Simulation summary

copper cadmium aluminum telluride CuCdAlTe3 (Cm), missing Al atom (VAl) / r2SCAN+rVV10 with HSE06 band edges / trap level Et − Ev (2−/3−): 1.02 eV / trap depth Ec − Et (2−/3−): 0.49 eV
Ba2Cu6P3 (P-62m) / DFT (r2SCAN) / mean atomic volume: 20.0 Å³/atom
CoSn(BO3)2(0001) slab (R-3), half a plane of Co termination above BO3 / r2SCAN+U / out-of-plane displacement of outer cobalt atoms (positive away from the slab centre): -0.64 Å
hexagonal Ti3Al(10-10) grown on cubic GaSb(110) / r2SCAN+rVV10 / shortest film–substrate distance: 2.53 Å / interface dipole barrier: -0.906 eV
Hf-Ti-Zn compound HfTi3Zn2 (P4mm) / vdW-DF-cx / computed energy band gap: 0.00 eV
Sb3O4Cl (P2/c), (110) surface, ending in Sb over O, from the bulk band edges / hybrid DFT (HSE06) / surface ionisation energy: 6.32 eV
PdAl (P213), Pd 3d core level, reference: palladium, in space group 225 / DFT (r2SCAN) / binding energy below the Fermi energy: 336.91 eV / XPS chemical shift: 1.83 eV / initial-state contribution to the binding energy shift: 1.08 eV / screening correction to the initial-state core-level shift: 0.75 eV
titanium niobium carbide TiNb3C4 (Pm-3m) / DFT (r2SCAN) / magnetization M: 0.00 μB/atom
yttrium silver sulfide YAgS2 (P-421m) / DFT (r2SCAN) / energy separation between the two highest valence bands: 0.46 eV
Sc3BO6 (Cmc21) / hybrid DFT (HSE06) / computed smallest direct band-gap energy Eg,dir: 5.64 eV / computed band gap including spin-orbit coupling: 5.63 eV
Ti2I5Br (Amm2) / r2SCAN+U+rVV10 / computed smallest direct band-gap energy Eg,dir: 1.35 eV / computed band gap including spin-orbit coupling: 1.33 eV
BaAg2SnTeSe3 (P1) / r2SCAN+rVV10 / NN Sn–Se separation: 2.54 Å / NN Ag–Se separation: 2.55 Å / NN Ag–Te separation: 2.69 Å / NN Ba–Se separation: 3.42 Å
K3FeS3 (P21/c) / r2SCAN+rVV10 / elastic stiffness constant C11: 43.3 GPa / elastic stiffness constant C12: 14.0 GPa / elastic stiffness constant C13: 20.7 GPa / elastic stiffness constant C22: 32.9 GPa / elastic stiffness constant C23: 13.1 GPa / elastic stiffness constant C33: 45.0 GPa
magnesium beryllium sulfide MgBeS2 (I-42d), N on the S site (NS) / r2SCAN with HSE06 band edges / E_ZPL (electron capture, initial charge 0): 3.01 eV / reorganization energy for electron capture by the q = 0 defect: 0.72 eV / average phonon energy ⟨ħω⟩ for electron trapping at a defect of charge 0: 61 meV / S (Huang–Rhys, lower bound) for e⁻ capture at q = 0: 11.7 / classical ΔEb for nonradiative electron capture at charge 0: 1.83 eV / Eem (radiative e⁻ capture, initial charge 0): 2.29 eV
Nb-Fe-Ir-Zn compound NbFeIrZn (F-43m) / DFT (r2SCAN) / convex hull distance ΔE_hull: 77 meV atom⁻¹ / cohesive energy Ec: 5.20 eV/atom / density ρ: 11.73 g cm⁻³ / E_form (SOC): -0.276 eV/atom
vanadium chromium germanide V2CrGe6 (C222) / r2SCAN+SOC / V orbital magnetic moment (spin quantization axis along b): -0.006 μ_B / V orbital magnetic moment (spin quantization axis along c): -0.010 μ_B
monoclinic digallium triselenide / hybrid DFT (HSE06) / computed energy band gap: 2.10 eV [measured: band gap = 2.04 eV (β, 77 K, indirect, electroabsorption)]
C2H6Zn (P21/c), at 1 GPa / PBEsol+D3(BJ) (remark: doubtful) / hole effective mass (harmonic mean over directions): 1.734 m_0
Ni-Cu compound Ni4Cu (Immm) / DFT (r2SCAN) / ε2^inter(3 eV): 9.8 / ε2^inter(5 eV): 3.9
Rb2SrPbCl6 (P21/c) / r2SCAN+rVV10 / NN Sr–Cl separation: 2.85 Å / NN Pb–Cl separation: 2.86 Å / NN Rb–Cl separation: 3.24 Å
calcium copper oxide Ca3Cu2O5 (Immm) / optPBE-vdW / electronic DOS in a window of about ±0.2 eV centered on the Fermi energy: 0.233 states/eV per atom
Na5Eu4Si4O16F (I-4) / DFT (r2SCAN) / electron DOS effective mass: 12 m_0 / effective density of states for electrons at room temperature: 1e+21 cm^-3 / energy separation to the next conduction band of the same spin: 0.00 eV / energy of the opposite-spin conduction band minimum above the CBM: 3.87 eV / hole effective mass: 25 m_0 / density of states effective mass of holes: 10 m_0
In2SeS2 (I41md) / r2SCAN+rVV10 / Pugh's ratio B/G: 1.66 / longitudinal wave speed cL: 3.01 km/s / speed of sound (transverse waves): 1.74 km/s / average sound speed v_avg: 1.93 km/s / Debye temperature (ΘD): 185 K / κL,min: 0.37 W/m·K
HfCuSiAs (P4/nmm) / PBEsol+SOC / resistivity at room temperature with current parallel to a: 14 μΩ·cm / resistivity ρc at room temperature: 52 μΩ·cm
hafnium tantalum aluminum carbide Hf2Ta2AlC3 (P63/mmc) / DFT (r2SCAN) (remark: metallic, and in good metals electrons carry most of the heat) / Pugh's ratio B/G: 1.32 / longitudinal wave speed cL: 6.04 km/s / speed of sound (transverse waves): 3.71 km/s / average sound speed v_avg: 4.09 km/s / Debye temperature (ΘD): 512 K / κL,min: 1.3 W/m·K
In2Al5P3Sb4 (R3m) / r2SCAN+D3(BJ) (remark: doubtful: the gap is so narrow that the bands may be inverted) / hole effective mass (harmonic mean over directions): 0.224 m_0
Sr6Au2NS (P21/c) / r2SCAN+rVV10 / E_f: -0.95 eV/atom
cesium neodymium cadmium telluride CsNdCdTe3 (Cmcm) / r2SCAN+rVV10 / bulk elastic modulus: 21 GPa
calcium magnesium titanium oxide CaMgTi2O6 (R3) / hybrid DFT (HSE06) / high-frequency dielectric constant: 4.13 / refractive index n: 2.03 / optical anisotropy Δn: 0.227 / below-bandgap Fresnel reflectance: 0.116 / electronic dipole polarizability: 13.5 Å³ per formula unit
copper phosphide Cu2P7 (C2/m), holes in the valence band / r2SCAN+SOC (remark: The undoped crystal's own electrons and holes change the coefficient by 10 μV/K or more up to 10¹⁸ per cm³ at 900 K, and the second set's often at heavier doping and lower temperature too. Those values hang on the gap, and on giving electrons and holes the same relaxation time. r2SCAN usually makes a gap too narrow) / Seebeck coefficient (1e+18 cm⁻³ doping, 300 K): 420 uV/K / Seebeck coefficient (1e+19 cm⁻³ doping, 300 K): 230 uV/K / Seebeck coefficient (1e+20 cm⁻³ doping, 300 K): 83 uV/K / Seebeck coefficient (1e+21 cm⁻³ doping, 300 K): 32 uV/K
CoNiTe2O2 (P4mm), +2.4% biaxial strain in the (001) plane / PBEsol+SOC / magnetization M: 0.13 μB/atom
iron platinum oxide Fe2PtO6 (Pnnm) / hybrid DFT (HSE06) / computed energy band gap: 0.58 eV